r2SCAN meta-GGA predicts that CoAl2O4 in Fd-3m has a calculated density of 4.43 g/cm3, an E_compound − E_competing phases of -12 meV atom⁻¹ and an E_coh of 6.04 eV atom⁻¹. As measured, it has a density of 4370 kg/m³ (291 K).